Calculated properties

With r²SCAN, we obtain for Ge2IrO6 in Pmn21 a volume per atom of 9.8 A^3/atom.

Calculations on InGa3P3Sb in Pm (+2.25% shear strain between [010] and [100]) with MACE-MPA-0 (machine-learned potential) yield a frequency of the lowest Γ-point optical mode (negative values denote imaginary frequencies) of 49.86 1/cm.

Calculations on Sn2SiS4 in P21/c with r2SCAN+rVV10 yield an electron effective mass at 20° from the normal to the bc plane of 0.26 m_0, an electron effective mass along b of 0.56 m_0 and an effective mass of electrons at an angle of 20° to the crystallographic c axis of 4.5 m_0.

With r²SCAN, we obtain for TiNiP in P-62m an Im ε_inter at ħω = 3 eV of 17 and an Im ε_inter at ħω = 5 eV of 8.5.